DFT results

| compound | symmetry | method | remark | result |
|---|---|---|---|---|
| MgZnCd2S3Se | Cm, no. 8 | BEEF-vdW | - | formation energy -0.90 eV per atom |
| amorphous ZrO2 with a crystalline NbAlN2 overlayer, interfacial oxygen 4.5 nm⁻² | - | DFT-r2SCAN | a learned potential made the glass | work function of the parted electrode 5.797 eV |